Formula  System  Functional  Remark  Calculated widest band gap in the vicinity of the Fermi level [eV]
β-selenium dioxide  iridium-on-selenium substitution (site 2 of 2), 1 out of 8  AM05+SOC  doubtful  0.706